First-principles data

| Compound | Symmetry | Case | Method | Result |
|---|---|---|---|---|
| LiMgIn | P63/mmc | wavelength: 800, thickness: 10 | DFT (PBEsol) | lowest plasma energy E_p over electric-field directions 6.08 eV; median-to-maximum ratio of the plasma frequencies along the three principal axes 0.90; R at 800 nm 81 %; localized surface plasmon resonance quality factor −ε_1/ε_2 at 800 nm 1.37; lightness in CIE L*a*b* colour space 89; colour coordinate a* 2 |
| LiPtAl2 | Fm-3m | - | r2SCAN meta-GGA | lowest plasma energy E_p over electric-field directions 7.14 eV; solar-weighted absorptance of a planar surface 30 %; localized surface plasmon resonance quality factor −ε_1/ε_2 at 633 nm 3.57; R at 633 nm 82 %; light transmittance τ_v of a layer of thickness 10 nm under daylight illumination 85 %; ΔR between polarizations at 633 nm 0 points |
| ThPt2Al2 | I4/mmm | wavelength: 633, thickness: 10 | DFT (PBE) | lowest plasma energy E_p over electric-field directions 4.11 eV; R at 633 nm 56 %; localized surface plasmon resonance quality factor −ε_1/ε_2 at 633 nm 0.41; lightness in CIE L*a*b* colour space 74; colour coordinate a* 7; b* component in CIE L*a*b* color space 4 |
| BaN2 (barium pernitride) | C2/c | - | r²SCAN+D3 | lowest plasma energy E_p over electric-field directions 2.85 eV; solar-weighted absorptance of a planar surface 32 % |
| Sc2NBr2 | P-3m1 | - | r²SCAN+rVV10 | lowest plasma energy E_p over electric-field directions 0.70 eV; solar-weighted absorptance of a planar surface 69 %; localized surface plasmon resonance quality factor −ε_1/ε_2 at 633 nm 0.00; R at 633 nm 13 % |
| Hf2Zr2CN3 | R-3m | wavelength: 800, thickness: 10 | DFT (PBEsol) | lowest plasma energy E_p over electric-field directions 5.88 eV; median-to-maximum ratio of the plasma frequencies along the three principal axes 1; R at 800 nm 93 %; localized surface plasmon resonance quality factor −ε_1/ε_2 at 800 nm 5.46; lightness in CIE L*a*b* colour space 82; colour coordinate a* 8 |
| Cs7AuC58 | P2/m | wavelength: 633, thickness: 10 | DFT (PBEsol) | lowest plasma energy E_p over electric-field directions 0.79 eV; median-to-maximum ratio of the plasma frequencies along the three principal axes 0.91; photon-energy span of the optically clear window above the lowest-lying plasmon mode 0.36 eV; R at 633 nm 14 %; localized surface plasmon resonance quality factor −ε_1/ε_2 at 633 nm 0.00; lightness in CIE L*a*b* colour space 35 |
| double perovskite barium magnesium rhenium oxide | - | - | r2SCAN meta-GGA | lowest plasma energy E_p over electric-field directions 1.44 eV; solar-weighted absorptance of a planar surface 81 %; localized surface plasmon resonance quality factor −ε_1/ε_2 at 633 nm 0.00; R at 633 nm 13 %; light transmittance τ_v of a layer of thickness 10 nm under daylight illumination 95 %; ΔR between polarizations at 633 nm 0 points |
| AgPoI | P4/nmm | - | r²SCAN+rVV10 | lowest plasma energy E_p over electric-field directions 0.18 eV; solar-weighted absorptance of a planar surface 38 %; localized surface plasmon resonance quality factor −ε_1/ε_2 at 633 nm 3.26; R at 633 nm 65 % |
| TiNbCCl2 | P3m1 | wavelength: 633, thickness: 10 | r2SCAN meta-GGA | lowest plasma energy E_p over electric-field directions 0.27 eV; R at 633 nm 36 %; localized surface plasmon resonance quality factor −ε_1/ε_2 at 633 nm 0.00; lightness in CIE L*a*b* colour space 64; colour coordinate a* 5; b* component in CIE L*a*b* color space 5 |
| ScTiN2 | R-3m | - | r2SCAN meta-GGA | lowest plasma energy E_p over electric-field directions 3.05 eV; solar-weighted absorptance of a planar surface 47 %; light transmittance τ_v of a layer of thickness 200 nm under daylight illumination 1 %; median-to-maximum ratio of the plasma frequencies along the three principal axes 1 |
| NaAlSi3 | I4mm | wavelength: 300, thickness: 10 | DFT (PBEsol) | lowest plasma energy E_p over electric-field directions 1.85 eV; median-to-maximum ratio of the plasma frequencies along the three principal axes 1; R at 300 nm 73 %; localized surface plasmon resonance quality factor −ε_1/ε_2 at 300 nm 1.11; lightness in CIE L*a*b* colour space 78; colour coordinate a* 9 |
| ScZr2Co3 | P-3m1 | - | r2SCAN meta-GGA | lowest plasma energy E_p over electric-field directions 4.46 eV; mean interband contribution to Im ε between 800 and 2500 nm 12.7 |
| LiSbTe | F-43m | wavelength: 250, thickness: 10 | r2SCAN meta-GGA | lowest plasma energy E_p over electric-field directions 9.99 eV; first plasmon energy 4.84 eV; photon-energy span of the optically clear window above the lowest-lying plasmon mode 0.06 eV; R at 250 nm 9 %; localized surface plasmon resonance quality factor −ε_1/ε_2 at 250 nm 0.00; lightness in CIE L*a*b* colour space 99 |
| BaNbS3 | P63/mmc | - | r²SCAN+rVV10 | lowest plasma energy E_p over electric-field directions 1.31 eV; solar-weighted absorptance of a planar surface 69 %; localized surface plasmon resonance quality factor −ε_1/ε_2 at 633 nm 0.00; R at 633 nm 33 % |
| HgTaS2 | P63/mmc | wavelength: 633, thickness: 200 | DFT (PBEsol) | lowest plasma energy E_p over electric-field directions 3.09 eV; median-to-maximum ratio of the plasma frequencies along the three principal axes 1; R at 633 nm 24 %; localized surface plasmon resonance quality factor −ε_1/ε_2 at 633 nm 0.00; lightness in CIE L*a*b* colour space 59; colour coordinate a* 0.00 |